Simulation summary

Ba3LaTi4O12 (space group P4/mmm, #123) | r2SCAN+U | quadrupole coupling size (Ti) 4.70 MHz | highest NQR line (Ti) 0.999 MHz
TaVBr6 (space group P-31m, #162) | r2SCAN+U+rVV10 | quadrupole coupling size (V) 0.838 MHz | highest NQR line (V) 0.180 MHz | field gradient Vzz (Br) 16.0 ×10²¹ V/m² | field gradient's asymmetry (Br) 0.93 | quadrupole coupling size (Br) 120 MHz | highest NQR line (Br) 68.0 MHz
Ta4SiC2As (space group P-6m2, #187) | r2SCAN meta-GGA | quadrupole coupling size (As) 7.79 MHz | highest NQR line (As) 3.90 MHz
K2HfF6 (space group C2/c, #15) | r2SCAN meta-GGA | quadrupole coupling size (Hf) 1926 MHz | highest NQR line (Hf) 375 MHz
Au2GaGe (space group R3m, #160) | r2SCAN meta-GGA | quadrupole coupling size (Ge) 8.38 MHz | highest NQR line (Ge) 1.40 MHz
MnSb3 (space group Im-3, #204) | r2SCAN+rVV10 | quadrupole coupling size (Sb) 283 MHz | highest NQR line (Sb) 78.6 MHz
SrPt2In (space group R-3m, #166) | r2SCAN meta-GGA | quadrupole coupling size (In) 412 MHz | highest NQR line (In) 68.7 MHz
CaCuSb (space group P63/mmc, #194) | r2SCAN meta-GGA | quadrupole coupling size (Cu) 38.5 MHz | highest NQR line (Cu) 19.3 MHz | field gradient Vzz (Sb) -4.96 ×10²¹ V/m² | field gradient's asymmetry (Sb) 0.00 | quadrupole coupling size (Sb) 65.1 MHz | highest NQR line (Sb) 19.5 MHz
CsRbSb2Se4 (space group C2, #5) | r2SCAN+rVV10 | quadrupole coupling size (Rb) 10.1 MHz | highest NQR line (Rb) 5.07 MHz
LaPtAl4Ge2 (space group R-3m, #166) | r2SCAN meta-GGA | quadrupole coupling size (Ge) 14.6 MHz | highest NQR line (Ge) 2.43 MHz
KReBr6 (space group C2/c) | r2SCAN+rVV10 | quadrupole coupling size (Re) 350 MHz | highest NQR line (Re) 99.4 MHz
SrLaMg2Rh (space group P4/mmm) | r2SCAN meta-GGA | quadrupole coupling size (La) 17.1 MHz | highest NQR line (La) 3.65 MHz | field gradient Vzz (Mg) -3.21 ×10²¹ V/m² | field gradient's asymmetry (Mg) 0.26 | quadrupole coupling size (Mg) 15.4 MHz | highest NQR line (Mg) 4.57 MHz
La3Mg2Zn (space group Cmmm) | r2SCAN meta-GGA | quadrupole coupling size (Zn) 1.92 MHz | highest NQR line (Zn) 0.522 MHz
TiNbPd2 (space group Pmmm, #47) | r2SCAN meta-GGA | quadrupole coupling size (Nb) 12.5 MHz | highest NQR line (Nb) 2.06 MHz | field gradient Vzz (Pd) -0.76 ×10²¹ V/m² | field gradient's asymmetry (Pd) 0.25 | quadrupole coupling size (Pd) 12.1 MHz | highest NQR line (Pd) 3.60 MHz
SrPd2As2 (space group I4/mmm, #139) | r2SCAN meta-GGA | quadrupole coupling size (As) 105 MHz | highest NQR line (As) 52.4 MHz
Hf2Fe2CoRhAl2 (space group P-4m2, #115) | r2SCAN meta-GGA | quadrupole coupling size (Co) 5.85 MHz | highest NQR line (Co) 1.25 MHz | field gradient Vzz (Rh) 1.12 ×10²¹ V/m² | field gradient's asymmetry (Rh) 0.00 | field gradient Vzz (Al) 0.183 ×10²¹ V/m² | field gradient's asymmetry (Al) 0.98
Rb2KGaBi2 (space group Ibam, #72) | r2SCAN+rVV10 | quadrupole coupling size (K) 3.27 MHz | highest NQR line (K) 1.81 MHz | field gradient Vzz (Ga) 0.40 ×10²¹ V/m² | field gradient's asymmetry (Ga) 0.12 | quadrupole coupling size (Ga) 1.67 MHz | highest NQR line (Ga) 0.839 MHz
HfTaNb4 (space group C2/m) | r2SCAN meta-GGA | quadrupole coupling size (Ta) 270 MHz | highest NQR line (Ta) 54.5 MHz
dehydrated K-natrolite (K2Al2Si3O10) | r2SCAN meta-GGA | quadrupole coupling size (Al) 2.27 MHz | highest NQR line (Al) 0.607 MHz
CsNaSnBr4 (space group P21/m, #11) | r2SCAN+rVV10 | quadrupole coupling size (Na) 1.57 MHz | highest NQR line (Na) 0.844 MHz | field gradient Vzz (Sn) -9.65 ×10²¹ V/m² | field gradient's asymmetry (Sn) 0.15
KTaCl2F4 (space group P42/mcm) | r2SCAN meta-GGA | quadrupole coupling size (Ta) 2995 MHz | highest NQR line (Ta) 641 MHz | field gradient Vzz (Cl) 9.24 ×10²¹ V/m² | field gradient's asymmetry (Cl) 0.26 | quadrupole coupling size (Cl) 18.3 MHz | highest NQR line (Cl) 9.23 MHz
Hf2ZrSb (space group Cmcm, #63) | r2SCAN meta-GGA | quadrupole coupling size (Sb) 42.7 MHz | highest NQR line (Sb) 12.8 MHz
ScNbPt6 (space group P4/mmm, #123) | r2SCAN meta-GGA | quadrupole coupling size (Nb) 2.35 MHz | highest NQR line (Nb) 0.391 MHz
KFeAlH6 (space group P312, #149) | r2SCAN meta-GGA | quadrupole coupling size (H) 0.062 MHz | highest NQR line (H) 0.061 MHz
Cs3SrMn2F9 (space group P-3m1) | r2SCAN+U | quadrupole coupling size (Mn) 1.70 MHz | highest NQR line (Mn) 0.510 MHz
K2TiTe2S (space group C2/c, #15) | r2SCAN+rVV10 | quadrupole coupling size (Ti) 16.8 MHz | highest NQR line (Ti) 3.31 MHz | field gradient Vzz (Te) -8.92 ×10²¹ V/m² | field gradient's asymmetry (Te) 0.96 | field gradient Vzz (S) -1.81 ×10²¹ V/m² | field gradient's asymmetry (S) 0.65
ZrTiPdCu (space group P4mm, #99) | r2SCAN meta-GGA | quadrupole coupling size (Ti) 8.89 MHz | highest NQR line (Ti) 1.91 MHz | field gradient Vzz (Pd) -6.37 ×10²¹ V/m² | field gradient's asymmetry (Pd) 0.00 | quadrupole coupling size (Pd) 102 MHz | highest NQR line (Pd) 30.5 MHz
C18H16Cl2N2O10 (space group P-1) | r2SCAN+rVV10 | quadrupole coupling size (Cl) 72.5 MHz | highest NQR line (Cl) 36.5 MHz
CrCoIr6 (space group P-6m2, #187) | r2SCAN meta-GGA | quadrupole coupling size (Co) 1.98 MHz
LaPd2Au3 (space group P6/mmm, #191) | r2SCAN meta-GGA | quadrupole coupling size (Pd) 132 MHz | highest NQR line (Pd) 39.6 MHz
VPt9Ga2 (space group P4/mmm) | r2SCAN meta-GGA | quadrupole coupling size (Ga) 1.39 MHz | highest NQR line (Ga) 0.695 MHz
Sc2NbC2 (space group R-3m, #166) | r2SCAN meta-GGA | quadrupole coupling size (Nb) 29.4 MHz | highest NQR line (Nb) 4.89 MHz | field gradient Vzz (C) 0.08 ×10²¹ V/m² | field gradient's asymmetry (C) 0.00